1. tetragonal Ru3MnSi8 (space group P4/mmm): DFT-r2SCAN calculated band gap 0.00 eV
2. Re/BP(110) interface: r2SCAN with HSE06 band edges (remark: this method failed a lab check: a barrier's change between two contacts on one III–V crystal; this method failed a lab check: a barrier's change between two nitrides or other such compounds on Si or Ge) electron barrier 1.17 eV, hole barrier 0.77 eV
3. monoclinic CoRbC4O4 (space group C2/c): DFT-r2SCAN elastic constant (C44) 6.7 GPa, elastic constant (C55) 5.4 GPa, elastic constant (C66) 3.5 GPa, elastic constant (C15) 1.5 GPa, elastic constant (C25) -0.1 GPa, elastic constant (C35) 0.8 GPa
4. tetragonal NiAg4F6 (space group P4/mnc): r2SCAN+U formation energy -1.44 eV/atom
5. cubic Ag3SO4F (space group P-43m), mobile holes (h⁺): HSE06 with spin–orbit coupling Seebeck coefficient at 900 K (doping 1e+18 per cm³) 811 μV/K, Seebeck coefficient at 900 K (doping 1e+19 per cm³) 612 μV/K, Seebeck coefficient at 900 K (doping 1e+20 per cm³) 416 μV/K, Seebeck coefficient at 900 K (doping 1e+21 per cm³) 231 μV/K
6. tetragonal Ga3Co4Ge (space group P4/mmm): DFT-r2SCAN volume 11.7 Å³/atom
7. orthorhombic Al2ZnGeN4 (space group Pmn21), carriers: both: PBEsol, with HSE06's band energies ambipolar mobility 63.3 cm²/(V s)
8. T2-V5SiB2, (101) facet, outermost layer B, subsurface V and V: DFT-r2SCAN work function 4.38 eV
9. monoclinic MnK2I4 (space group P21/m): r2SCAN+U+rVV10 magnetic moment 0.00 μB/atom
10. LiZrPtGa (space group F-43m): PET-MAD-S 1.6 (machine-learned potential) (remark: without LO-TO splitting) highest zone-center phonon 352 cm-1
11. crystalline Tc on amorphous Al2O3 with 4.5 O/nm² between them: r2SCAN with HSE06 band edges (remark: a learned potential made the glass; doubtful) hole barrier 3.672 eV
12. SnAsI5 (space group P-1): r2SCAN+rVV10 energy above hull 10 meV/atom, cohesive energy 2.30 eV/atom, density 5.05 g/cm³, formation energy with spin-orbit coupling -0.316 eV/atom
13. triclinic C22H4F10N4O2 (space group P-1): r2SCAN+rVV10 nearest neighbours (C–H) 1.08 Å, nearest neighbours (C–N) 1.30 Å, nearest neighbours (C–F) 1.32 Å, nearest neighbours (C–O) 1.36 Å, nearest neighbours (C–C) 1.38 Å
14. orthorhombic CsVO6S (space group Pbcm): DFT-r2SCAN field gradient Vzz (Cs) -5.56 ×10²¹ V/m², field gradient's asymmetry (Cs) 0.13, quadrupole coupling size (Cs) 0.462 MHz, highest NQR line (Cs) 0.099 MHz, field gradient Vzz (V) -6.48 ×10²¹ V/m², field gradient's asymmetry (V) 0.95
15. monoclinic SnMgAgKO4 (space group P21/c), substitutional Pd on the Ag site: r2SCAN+rVV10, against HSE06's band edges defect's donor level, below the conduction-band bottom 1.94 eV, defect's acceptor level, above the valence-band top 2.02 eV, defect's deepest level, from the nearer band edge 0.92 eV, peak energy of the acceptor's emission 1.65 eV, defect's classical barrier to capture 2.27 eV
16. monoclinic WTa2Te6 (space group C2/m): r2SCAN+rVV10 nearest neighbours (Ta–Te) 2.64 Å, nearest neighbours (W–Te) 2.79 Å